Within r2SCAN meta-GGA, Bi2 Ni1 Pt1 (space group P-3m1, no. 164) is found to have an electronic density of states near the Fermi level (within about 0.4 eV) of 0.544 states/eV per atom.

Within PET-OMAD-S (machine-learned potential), Pt2 Si2 Ti1 Zr1 (space group P-4m2, no. 115) ((001) plane strained biaxially by -1.5%) is found to have an energy difference ΔE with respect to the unstrained lattice of 5.542 meV/atom and a mean in-plane stress σ∥ (positive = tensile) of -3.366 GPa.

Within r²SCAN+rVV10, Ba1 Cs1 P1 S4 (space group Pnma, no. 62) (temp. 300 K) is found to have an ω at 50% κph accumulation (100 nm grains) of 29 cm-1 and an ω at 90% κph accumulation (100 nm grains) of 100 cm-1.

Within BEEF-vdW, Ba2 Ca1 O3 (space group Immm, no. 71) (using the Ba2SrO3 cell parameters) is found to have a computed electronic band gap of 2.46 eV.

Be2 P4 Si1 Sn1 (space group I-4, no. 82) was studied in r2SCAN meta-GGA, where its Sn rms vibrational amplitude per axis at 0 K equals 3.6 pm and its Sn rms vibrational amplitude per axis at 300 K equals 7.6 pm.

Within r2SCAN meta-GGA, Ir1 Rb1 S2 (space group R3m, no. 160) is found to have a volume of 21.2 Å³ per atom.

Rh3 Te4 (space group Fd-3m, no. 227) was studied in r2SCAN meta-GGA, where its volume equals 23.6 Å³ per atom.

An O substitutional on Se in gamma-GaSe (lattice site 3a (0 0 0.29), growth environment most favourable for its incorporation) was studied in r²SCAN+rVV10 with HSE06 band edges, where its formation energy with the Fermi level at midgap equals 0.92 eV.

Ge1 Pt1 Te1 (space group P213, no. 198) was studied in r2SCAN meta-GGA, where its bulk modulus B0 equals 121 GPa.

Within DFT (PBEsol), Hf3 In1 Zn2 (space group P4/mmm, no. 123) (+1% axial strain along [001] at fixed cross-section) (remark: without LO-TO splitting) is found to have a highest Γ-point phonon frequency of 185 cm-1.

amorphous germanium-antimony-selenium (38 at.% Ge, 27 at.% Sb and 35 at.% Se) was studied in r²SCAN with HSE06's shift (remark: a learned potential made the glass; this method failed a lab check: Tauc gap, between like materials), where its computed Tauc gap equals 0.514 eV.

Within PET-MAD-S 1.6+D3(BJ) (machine-learned potential), As4 Be1 Ge1 Mg1 Pb1 (space group C2, no. 5) (remark: without LO-TO splitting) is found to have a highest Γ-point phonon frequency of 511 cm-1.

Within r2SCAN meta-GGA, Fe5Ni6Zn (space group Immm) (remark: metallic, and in good metals electrons carry most of the heat) is found to have a B/G of 2.41, a longitudinal wave speed cL of 5.84 km/s, a transverse acoustic velocity of 3.02 km/s, a mean sound velocity vm of 3.38 km/s, a TD of 448 K and an amorphous limit of the lattice thermal conductivity of 1.3 W m⁻¹ K⁻¹.

BiNiIrO6 (space group P42nm) was studied in r²SCAN+U (remark: without LO-TO splitting), where its highest Γ-point phonon frequency equals 719 cm-1.

Al1 Mn1 (space group Pm-3m, no. 221) ((001) plane strained biaxially by +0.8%) was studied in r2SCAN meta-GGA, where its electronic density of states near the Fermi level (within about 0.2 eV) equals 0.513 states/eV per atom, its Fermi velocity averaged over the Fermi surface equals 5.581 10⁵ m/s, its spin polarization ratio near the Fermi energy equals -39.55 % and its largest on-site spin moment equals 3.346 Bohr magnetons. Experimentally, unstrained Al1 Mn1 (τ, P4/mmm) has an ordered moment of 1.94 μB (for Mn).

In2 Sr1 Y1 (space group P4/mmm, no. 123) was studied in r2SCAN meta-GGA, where its interband contribution to ε2 at 3 eV equals 7.9 and its interband contribution to ε2 at 5 eV equals 3.9.

Within HSE06+D3, Hf1 I6 Ru1 (space group P-31m, no. 162) ((0001) plane strained biaxially by -1.5%) is found to have a minimum optical phonon frequency ω_min at the Γ point (imaginary modes negative) of -32.23 cm-1.

σ-Ta2Al (space group P42/mnm) was studied in HSE06 hybrid DFT, where its electronic density of states near the Fermi level (within about 0.4 eV) equals 0.425 states/eV per atom.

Within r2SCAN meta-GGA, Ba5 Ga5 Pb1 (space group P-6m2, no. 187) is found to have an elastic stiffness C11 of 55.1 GPa, an elastic stiffness C12 of 10.1 GPa, an elastic stiffness C13 of 24.9 GPa, an elastic stiffness C33 of 57.3 GPa and an elastic stiffness C44 of 20.7 GPa.

Within DFT (PBEsol), the Pu1 Rh3(111) surface (space group Pm-3m, no. 221) (thickness t = 11.4 Å) is found to have an E_vac − EF of 4.11 eV.

Within r2SCAN meta-GGA, a neutral Sc-site vacancy in zircon-type ScAsO4 is found to have a total magnetic moment change ΔM upon vacancy formation of 1 Bohr magnetons.

Within r2SCAN meta-GGA, B2 Ru5 Si1 Zr2 (space group P4/mbm, no. 127) is found to have a net magnetization of 0.00 μ_B/atom.

Within r2SCAN meta-GGA, CaIn2TiO6 (space group R3) (at 600 K) is found to have an ω at 50% κph accumulation (100 nm grains) of 69 cm-1 and an ω at 90% κph accumulation (100 nm grains) of 204 cm-1.

Within r2SCAN meta-GGA, an Al substitutional on Pb in Ca1 Pb1 S4 Sr2 (space group P2/m, no. 10) (x_Al = 16.7%) is found to have a cell parameter a of 7.237 Å, a unit-cell parameter b of 4.186 Å, a cell length c of 7.279 Å, a mean dopant-site bond length (CN = 6) of 2.805 Å and a ΔV/V (per-atom volumes) of -1.321 %.